Task: estimate the LDA result for ScGaPAs (space group R3m).
Answer: elastic constant C44 0.23 GPa

Task: estimate the r²SCAN+U result for FeSbO4 (iron antimonate) (space group P2_12_12).
Answer: density 6.14 g/cm³
Measurements on FeSbO4 (rutile, P42/mnm) find a density of 6 g/cm³ (powder).